Within r2SCAN+rVV10, SnGe3Se3Te (Pm) (-1.6% biaxial strain in the (001) plane) (remark: without LO-TO splitting) is found to have a highest optical phonon frequency at Γ of 224 cm^-1.
Within DFT-r2SCAN, Mg₂Ag₇InSb₂ (No. 65) is found to have a calculated band-gap energy (incl. SOC) of 0.00 eV.